Calculated properties

tetragonal Fe2Mn in I41/amd was studied in r²SCAN, where its magnetization M equals 0.00 Bohr magnetons per atom. VRhGa2 in P4/mmm was studied in r²SCAN, where its magnetization M equals 0.00 Bohr magnetons per atom. Within r2SCAN+U, tetragonal Cu3Ca2O4Br2 in I4/mmm is found to have a magnetization M of 0.09 Bohr magnetons per atom. Within r²SCAN, orthorhombic SnIrMn in Cmcm is found to have a magnetization M of 0.00 Bohr magnetons per atom. tetragonal Ga3PtCa in I4mm was studied in r²SCAN, where its magnetization M equals 0.00 Bohr magnetons per atom. Within r²SCAN, Sc4Mg5In in C2/m is found to have a magnetization M of 0.03 Bohr magnetons per atom. tetragonal Ni2Co2Fe in P4/m (m/n superlattice, m = 1, n = 1) was studied in AM05+SOC, where its magnetization M equals 1.41 Bohr magnetons per atom. MnCoAl2 in I4/mmm was studied in r²SCAN, where its magnetization M equals 0.00 Bohr magnetons per atom. Within r²SCAN, cubic CuTa3 in Pm-3n is found to have a magnetization M of 0.14 Bohr magnetons per atom. Within r²SCAN, monoclinic Pt8Ni2Co in C2/m is found to have a magnetization M of 0.61 Bohr magnetons per atom. Within r²SCAN, rhombohedral AlNb6Ti8 in R-3 is found to have a magnetization M of 0.00 Bohr magnetons per atom. monoclinic Cd3Hg3Cs4Te6S2 in C2 was studied in r²SCAN, where its magnetization M equals 0.00 Bohr magnetons per atom. HfFe5 in F-43m (+3.6% uniaxial strain along [110]) was studied in r²SCAN, where its magnetization M equals 1.96 Bohr magnetons per atom. quadruple perovskite SrCu3Fe4O12 in Im-3 was studied in r2SCAN+U, where its magnetization M equals 0.00 Bohr magnetons per atom. Within r²SCAN, monoclinic Ru2RhSr6O12 in C2/m is found to have a magnetization M of 0.00 Bohr magnetons per atom. Within r2SCAN+U, BiFeSc2O6 in R3 is found to have a magnetization M of 0.00 Bohr magnetons per atom.